Computed values

Task: estimate the SevenNet-l3i5 (machine-learned potential) result for rhombohedral TlGaPAs [#160].
Answer: unit-cell volume (hexagonal axes, Z = 3) 311.8 Å³

Q: What does vdW-DF give for tetragonal MgGeP2 [#122]?
A: The cell volume is 381.5 Å³ and the number of atoms in the cell is 16.

Task: estimate the rev-vdW-DF2 result for tetragonal ThSbTe [#129].
Answer: volume of the conventional unit cell 178.5 Å³ and number of atoms in the cell 6

Q: What does PET-OMat-S (machine-learned potential) give for tetragonal KTl2TaSe4 (potassium thallium tantalum selenide) [#121]?
A: The unit cell volume is 532.8 Å³, the number of formula units Z is 2 and the volume per atom is 33.30 Å³.

Q: What does r2SCAN give for trigonal CuNiSb2 (copper nickel antimonide) [#164]?
A: The volume of the unit cell is 72.99 Å³ and the number of atoms in the cell is 4.

Task: estimate the r2SCAN result for BaRhIn3 [Pm-3m].
Answer: cell volume V (5 atoms) 138.6 Å³ and volume per atom 27.72 Å³

Q: What does r2SCAN give for tetragonal V-Ni-Ir compound VNi2Ir [#119]?
A: The volume of the unit cell is 95.84 Å³ and the number of atoms in the cell is 8.

Task: estimate the PET-OMat-S (machine-learned potential) result for tetragonal Mo-Cr compound Mo4Cr [#87].
Answer: volume of the unit cell (Z = 2) 150.0 Å³ and volume per atom 15.00 Å³

Q: What does PET-OMat-S (machine-learned potential) give for tetragonal Ti-Mo-W-Al compound Ti6Mo3WAl2 [#107]?
A: The unit cell volume is 387.6 Å³ and the number of atoms in the cell is 24.

Q: What does PBEsol give for rhombohedral PdCoOSe [#160]?
A: The conventional cell volume (hexagonal axes, 12 atoms) is 165.6 Å³ and the volume per atom is 13.80 Å³.

Task: estimate the LDA result for orthorhombic NaScSnO4 (sodium scandium tin oxide) [#26].
Answer: unit cell volume 322.0 Å³, number of formula units Z 4 and volume per atom 11.50 Å³

Task: estimate the PBE result for trigonal LiGaSTe [#156].
Answer: unit-cell volume (Z = 1) 83.89 Å³

Q: What does PBEsol give for V3Ag2 [Fmmm] (remark: doubtful: it relaxed to a cell whose proportions differ from the given one's by over 8%)?
A: The unit cell volume (20 atoms) is 289.6 Å³.

Task: estimate the HISS result for monoclinic Mg2Cd4TeSSe4 [#12].
Answer: volume of the unit cell (Z = 2) 538.9 Å³ and volume per atom 22.46 Å³

Q: What does PBEsol give for Li2MnO2F [Cc]?
A: The conventional cell volume is 209.5 Å³ and the number of formula units Z is 4.

Task: estimate the PBE result for Tl3AsSe2S [Cm].
Answer: volume of the conventional unit cell 435.8 Å³, number of atoms in the cell 14 and volume per atom 31.13 Å³